Simulation summary

When tetragonal SnSc2Y [#123] is calculated with r2SCAN, the theoretical band gap is 0.00 eV.